{"formula": "Ti4CN3", "sg": "P2/c", "xc": "PBEsol+DMFT", "coefficient of the T-linear term in the electronic heat capacity [mJ/(mol K²)]": 7.320}
{"formula": "ZnPt2TiLa (100) surface", "sg": "I-4m2", "case": "t_film = 4.0 Å", "xc": "PBEsol+DMFT", "coefficient of the T-linear term in the electronic heat capacity [mJ/(mol K²)]": 22.440}